DFT-r2SCAN run on Co4TaTi5 (space group No. 123) (remark: doubtful: the cells may be in different spin or electronic states, so their differences needn't come from the stated change) finished: density of states within about 0.2 eV of the Fermi level = 1.082 states/eV per atom
DFT-r2SCAN run on Ge12Pd4Sr (space group No. 204) finished: field gradient's asymmetry (Ge) = 0.58, quadrupole coupling size (Ge) = 24.1 MHz, highest NQR line (Ge) = 3.91 MHz
PET-OMat-S (machine-learned potential) run on AsGaIn2Sb2 (space group No. 115) finished: formation energy = -0.15 eV/atom
DFT-r2SCAN run on GaMg2N4Nb (space group No. 31) finished: energy above hull = 60 meV/atom, cohesive energy = 5.02 eV/atom, density = 4.39 g/cm³
r²SCAN+rVV10 run on Br5Ca4P (space group No. 12) finished: volume = 29.9 Å³/atom
DFT-r2SCAN run on AlFe14Ti (space group No. 65) finished: density = 7.40 g/cm³, energy above competing phases = 16 meV/atom, cohesive energy = 4.68 eV/atom, states at Fermi level = 0.53 per eV per atom
DFT-r2SCAN run on BaGe2Rh2 (space group No. 70) finished: mean Bader charge (Ba) = 1.33 e, mean Bader charge (Rh) = -0.69 e, mean Bader charge (Ge) = 0.02 e
r²SCAN+rVV10 with HSE06 band edges run on L12 ScRh3 (111) deposited on orthorhombic Al4CO4 (010) (remark: this method failed a lab check: a barrier's change between two metals on one substrate) finished: electron barrier = 2.27 eV, hole barrier = 2.94 eV
DFT-HSE06 run on alpha-Al2O3 (space group R-3c), La on Al's site next to Ti on Al's site (remark: shallow levels aren't counted) finished: highest stable charge = 3 e, lowest stable charge = -2 e
DFT-r2SCAN run on KNaO3Se (space group No. 164) finished: formation energy = -1.60 eV/atom
HSE06 + SOC run on AgF6PSe3 (space group No. 12), free carriers (electrons) finished: Seebeck coefficient at 600 K (doping 1e+18 per cm³) = -684 μV/K, Seebeck coefficient at 600 K (doping 1e+19 per cm³) = -486 μV/K, Seebeck coefficient at 600 K (doping 1e+20 per cm³) = -290 μV/K, Seebeck coefficient at 600 K (doping 1e+21 per cm³) = -106 μV/K
DFT-r2SCAN run on N8Si6Sr (space group No. 44) finished: Frohlich mass (hole) = 1.8 m_e, Frohlich mass (electron) = 1.9 m_e
r²SCAN+rVV10 run on AgBr5Cs2Sn (space group No. 36) finished: mean Bader basin volume (Cs) = 37.8 Å³, mean Bader basin volume (Ag) = 25.2 Å³, mean Bader basin volume (Sn) = 23.9 Å³, mean Bader basin volume (Br) = 40.0 Å³
rev-vdW-DF2 run on CePt2 (space group Fd-3m) (remark: in its own antiferromagnetic order) finished: magnetic moment = 0.00 μB/atom
DFT-r2SCAN run on Rb2Ni3S4 (space group Fmmm) finished: mean longitudinal polar phonon = 13 meV
r²SCAN+rVV10 run on tetragonal MnIr (101)/orthorhombic YAlO3 (110) junction, coincidence cell 3 (remark: this method failed a lab check: work of separation) finished: work of separation = 1.27 J/m²
DFT-r2SCAN run on CaGd4ON4 (space group I4/m) finished: other spins edge below the valence band top = 0.83 eV, other spins edge above the conduction band bottom = 0.58 eV
DFT-r2SCAN run on BiO2SY (space group No. 11) finished: elastic constant (C44) = 54.3 GPa, elastic constant (C55) = 39.0 GPa, elastic constant (C66) = 21.8 GPa, elastic constant (C15) = -5.1 GPa, elastic constant (C25) = -7.4 GPa, elastic constant (C35) = -17.4 GPa
r²SCAN+rVV10 run on palladium dioxide (space group No. 58), gap: G0W0, wavelength: 248, thickness: 500 finished: calculated Kane energy of the transition across the least direct gap = 0.07 eV
DFT-r2SCAN run on MoNi2Pd (space group Pmmm) finished: wavelength (dip in reflectance) = 640 nm, reflectance (dip in reflectance) = 63 %
DFT-r2SCAN run on CaNb10O18 (space group No. 7) finished: volume = 12.1 Å³/atom
DFT-r2SCAN run on Al3Hf5N (space group No. 193), single yttrium impurity atom (remark: it replaces Hf; with a chemical potential of -0.28 eV for the replaced atom) finished: heat of solution from its element = 0.26 eV
r²SCAN+U shifted to the HSE06 gap run on CaCo2O4 (space group I41/a) finished: refractive index at 589 nm (across c) = 2.33, refractive index at 589 nm (along c) = 2.82
DFT-PBEsol run on Br6Rb2S (space group No. 225) finished: lowest optical phonon at the zone centre (negative if imaginary) = 27.14 cm⁻¹, mean electronic relative permittivity = 5.130, long-wavelength refractive index (mean over directions) = 2.265, birefringence (extraordinary less ordinary index) = 0.000
r²SCAN+rVV10 run on Fe2O3SeSi (space group No. 14) finished: magnetic moment = 0.00 μB/atom
DFT-r2SCAN run on CaHf3N4 (space group No. 194) finished: nearest neighbours (Hf–N) = 2.20 Å, nearest neighbours (Ca–N) = 2.47 Å
LDA (VWN) run on AsSeCl (space group P63mc) finished: hole mass (harmonic mean over directions) = 0.774 m_e
r²SCAN+rVV10 run on cubic Cu3VS4 (100)/TiO2 (112) [I41/amd] junction finished: shortest distance across = 1.87 Å
DFT-HSE06 run on In3MoO6 (space group No. 206) finished: calculated least direct gap = 1.16 eV
DFT-HSE06 run on quartz (silica) (space group No. 154), (V_{Si} + F_{O}) complex (remark: v_Si(-3) may not be converged) finished: binding energy (positive if they attract) (F_O(+1) + v_Si(-3) → F_O–v_Si(-2)) = 5.95 eV
DFT-r2SCAN run on BaZnSi (space group P63/mmc), (10-12) surface, ending in ZnSi over 2 Ba finished: outer atoms move out from slab middle (Si) = -0.28 Å, outer atoms move out from slab middle (Zn) = -0.34 Å
r²SCAN+rVV10 run on SmAuBi2 (space group P4/nmm) finished: interband ε2 (0.5 eV) = 72, interband ε2 (0.75 eV) = 37, interband ε2 (1 eV) = 26, interband ε2 (1.25 eV) = 29, interband ε2 (1.5 eV) = 32, interband ε2 (2 eV) = 28